Compound & Symmetry & Method & Result \\
\hline
Sn2ZnO3 & P2_1/m, #11 & PBE+D3(BJ) & volume of the unit cell 206.6 Å³; number of formula units Z 2 \\
Cd4MgHgSe4Te2 & Pmm2, #25 & r2SCAN+rVV10 & conventional cell volume (Z = 1) 361.4 Å³ \\
GaAl7O12 & R-3 & r²SCAN & cell volume V (hexagonal axes, 120 atoms) 1037 Å³ \\
double perovskite Sr2LaBiO6 & - & r²SCAN & unit-cell volume (Z = 2) 317.8 Å³; volume per atom 15.89 Å³ \\
TaTi3C2Si2 & Pmm2, #25 & SevenNet-l3i5 (machine-learned potential) & unit-cell volume 108.3 Å³; number of atoms in the cell 8; volume per atom 13.54 Å³ \\
BVS4 & I-4, #82 & PET-OMat-S (machine-learned potential) & unit cell volume 260.4 Å³; number of atoms in the cell 12; volume per atom 21.70 Å³ \\
ordered Mg0.5Hg0.5Se & I-42d, #122 & r2SCAN+rVV10 & unit cell volume 438.9 Å³; number of atoms in the cell 16; volume per atom 27.43 Å³ \\
CsCo2Bi2 & I4/mmm, #139 & r²SCAN & unit cell volume 268.6 Å³; number of formula units Z 2 \\
Pd2PtCu & Cmmm, #65 & r²SCAN & unit cell volume 114.0 Å³; number of formula units Z 2; volume per atom 14.25 Å³ \\
InGaSe2 & P6_3mc, #186 & PBE+D3(BJ) & unit cell volume 215.3 Å³; number of formula units Z 2 \\
half-Heusler HfPtGe & F-43m & r²SCAN & volume of the conventional unit cell 231.2 Å³; number of atoms in the cell 12; volume per atom 19.27 Å³ \\
MgCdZn2Te2S2 & P2, #3 & r²SCAN & unit cell volume 209.9 Å³; number of formula units Z 1; volume per atom 26.24 Å³ \\
B1 NaH & - & PET-MAD-S 1.6 (machine-learned potential) & cell volume V (8 atoms) 109.5 Å³ \\
PtZnGe4N4 & P4_2/mcm, #132 & PET-MAD-S 1.6 (machine-learned potential) & cell volume V 617.9 Å³; number of atoms in the cell 20; volume per atom 30.90 Å³ \\
La3MgO & Imm2, #44 & r2SCAN+rVV10 & cell volume 287.4 Å³; number of atoms in the cell 10; volume per atom 28.74 Å³ \\
Ba3Sr3Mg3Zn2HgN3 & Pmmm, #47 & PET-OMat-S (machine-learned potential) & volume of the conventional unit cell 400.5 Å³; number of formula units Z 1; volume per atom 26.70 Å³ \\
MnV11N6H2 & Cm, #8 & r²SCAN & unit cell volume 378.0 Å³; number of formula units Z 2 \\
Sr2ZnCd3Ge2Si2 & C2 & HISS & cell volume 444.3 Å³; number of formula units Z 2 \\
HfZrN & Cmmm, #65 & r²SCAN & unit cell volume 189.0 Å³; number of formula units Z 4; volume per atom 15.75 Å³ \\
Ta2CrRu & Fm-3m, #225 & r²SCAN & unit cell volume (16 atoms) 242.6 Å³ \\
AlInAs2 & P3m1 & MACE-MPA-0 (machine-learned potential) & cell volume (12 atoms) 295.4 Å³ \\
CdHgSTe & R3m, #160 & GGA-PBEsol & volume of the unit cell (hexagonal axes) 356.0 Å³; number of formula units Z 3 \\
KCaBN2 & I-4m2, #119 & PBE0 & unit cell volume 207.3 Å³; number of atoms in the cell 10; volume per atom 20.73 Å³ \\
stannite-type Ag2ZnGeS4 & - & vdW-DF2 & unit-cell volume 384.7 Å³; number of formula units Z 2 \\
β-RbSiH3 & - & r²SCAN & unit cell volume (Z = 2) 183.1 Å³; volume per atom 18.31 Å³ \\
BaAg2SiS4 & I222, #23 & r²SCAN & cell volume (16 atoms) 370.9 Å³ \\
Lu7Pt16Cu8Be & Imm2, #44 & r²SCAN & unit-cell volume (Z = 2) 1004 Å³ \\
Ga2Al3O8 & C2/m & GGA-PBEsol & unit cell volume 254.0 Å³; number of atoms in the cell 26 \\
NaLiAg2HfS4 & P-42m, #111 & vdW-DF3-opt1 & cell volume 215.7 Å³; number of atoms in the cell 9 \\
T-YNbO4 & - & HSE & volume of the unit cell 294.9 Å³; number of atoms in the cell 24; volume per atom 12.29 Å³ \\
CaMg5Ag6 & Immm, #71 & r²SCAN & unit cell volume 461.5 Å³; number of formula units Z 2; volume per atom 19.23 Å³ \\
V2CrCo9 & P4/mmm, #123 & r²SCAN & volume of the conventional unit cell (Z = 1) 124.8 Å³ \\